Calculated properties

| compound | space group | functional | n<sub>a</sub>(589 nm) | refractive index n for 589 nm light polarised normal to (001) | real part of the refractive index for E ∥ b at 589 nm |
|---|---|---|---|---|---|
| FRbSe<sub>2</sub>Th | No. 11 | r2SCAN+rVV10 shifted to the HSE06 gap | 2.02 | 2.22 | 2.40 |